Simulation summary

Compound & Symmetry & Method & Result \\
\hline
intermetallic Fe$_{3}$Pd$_{2}$Ni$_{2}$ & P$\bar{1}$, #2 & MACE-MPA-0 (machine-learned potential) & unit cell volume (7 atoms) 90.40 Å³ \\
LaIrAl$_{2}$As (lanthanum iridium aluminum arsenide) & I4mm, #107 & PBE & volume of the conventional unit cell 203.8 Å³; number of formula units Z 2; volume per atom 20.38 Å³ \\
K2La2ZrO6 & Cmcm & r²SCAN & cell volume V (Z = 4) 830.7 Å³ \\
AsCs$_{2}$F$_{6}$Rb & Fm$\bar{3}$m, #225 & HSE06 & unit cell volume (40 atoms) 860.4 Å³; volume per atom 21.51 Å³ \\
spinel iron orthotitanate & Fd$\bar{3}$m, #227 & PBE & cell volume (56 atoms) 619.4 Å³ \\
TaNbSe$_{5}$ (tantalum niobium selenide) & I4mm, #107 & LDA & unit cell volume 536.0 Å³; number of formula units Z 2 \\
cubic lanthanum aluminate & - & PBE & unit cell volume (Z = 1) 55.72 Å³ \\
Al$_{2}$Li$_{2}$SSe$_{3}$ & C2, #5 & PET-OMAD-S (machine-learned potential) & cell volume V 351.9 Å³; number of formula units Z 2; volume per atom 22.00 Å³ \\
iron(II) sulfide & R3m, #160 & r²SCAN & cell volume V (hexagonal axes) 295.7 Å³; number of formula units Z 9; volume per atom 16.43 Å³ \\
KIrS$_{2}$ (potassium iridium sulfide) & R$\bar{3}$m, #166 & r²SCAN & unit cell volume (hexagonal axes) 239.5 Å³; number of atoms in the cell 12; volume per atom 19.96 Å³ \\
intermetallic Th$_{2}$MnAl$_{3}$ & P6$_{3}$/mmc, #194 & r²SCAN & unit cell volume 255.1 Å³; number of atoms in the cell 12 \\
GaSbSe$_{2}$Te & R3m, #160 & PBE+D3(BJ) & cell volume V (hexagonal axes, 15 atoms) 377.4 Å³; volume per atom 25.16 Å³ \\
Y$_{4}$C$_{3}$ (yttrium carbide) & I$\bar{4}$3d, #220 & SevenNet-l3i5 (machine-learned potential) & volume of the conventional unit cell (28 atoms) 480.9 Å³; volume per atom 17.17 Å³ \\
Bi2O2S & I4/mmm & PBEsol & volume of the unit cell (Z = 2) 173.3 Å³ \\
SnGe (tin germanide) & P6$_{3}$mc, #186 & PBE & conventional cell volume 120.0 Å³; number of atoms in the cell 4 \\
HgZnSe2 & Cm & r²SCAN+rVV10 & cell volume V (16 atoms) 407.0 Å³ \\
Ge$_{2}$O$_{3}$S & P2$_{1}$, #4 & PBEsol & volume of the unit cell 206.8 Å³; number of formula units Z 2; volume per atom 17.24 Å³ \\
intermetallic Fe$_{3}$Sn$_{2}$Pb & P$\bar{6}$m2, #187 & BEEF-vdW & conventional cell volume (Z = 1) 117.0 Å³ \\
Au$_{4}$In$_{3}$Sn$_{2}$Sb (gold indium tin antimonide) & P3m1, #156 & r²SCAN & unit cell volume 238.6 Å³; number of atoms in the cell 10 \\
intermetallic Zr$_{3}$Rh & I$\bar{4}$2m, #121 & r²SCAN & unit cell volume (Z = 8) 660.8 Å³ \\
K$_{3}$SbTe$_{3}$ & P2$_{1}$3, #198 & r²SCAN+rVV10 & conventional cell volume (28 atoms) 1096 Å³; volume per atom 39.15 Å³ \\
HfNbSiGe & Pmm2 & PBEsol & unit cell volume 133.9 Å³; number of atoms in the cell 8 \\
K(AsF6)Kr2 & Fm-3m & r²SCAN & cell volume (40 atoms) 785.6 Å³ \\
BaNbS$_{3}$ (barium niobium sulfide) & Pm$\bar{3}$m, #221 & AM05 & cell volume (Z = 1) 113.6 Å³; volume per atom 22.71 Å³ \\
Tl$_{2}$Zn$_{3}$TcF$_{12}$ (thallium zinc technetium fluoride) & R$\bar{3}$m, #166 & r²SCAN & unit cell volume (hexagonal axes) 864.5 Å³; number of formula units Z 3 \\
GeBiSbTe4 & R3m & rev-vdW-DF2 & conventional cell volume (hexagonal axes) 668.7 Å³; number of atoms in the cell 21 \\
AuScO$_{2}$ (gold scandium oxide) & P6$_{3}$/mmc, #194 & PBEsol & volume of the unit cell 108.8 Å³; number of formula units Z 2; volume per atom 13.60 Å³ \\
YLu$_{3}$Cu$_{4}$C$_{4}$ (yttrium lutetium copper carbide) & Pmm2, #25 & r²SCAN+D3(BJ) & unit cell volume 177.8 Å³; number of atoms in the cell 12 \\
Cd$_{3}$Hg$_{3}$Se$_{5}$Te & P3m1, #156 & AM05 & conventional cell volume 358.5 Å³; number of formula units Z 1 \\
CsLuZn3Se5 & R3m & r²SCAN+rVV10 & unit cell volume (hexagonal axes) 770.1 Å³; number of atoms in the cell 30 \\
Ba5AgP3 & P63/mcm & r²SCAN & cell volume V 606.8 Å³; number of formula units Z 2 \\
intermetallic TaRuCoAl & F$\bar{4}$3m, #216 & r²SCAN & unit-cell volume (Z = 4) 223.6 Å³; volume per atom 13.97 Å³ \\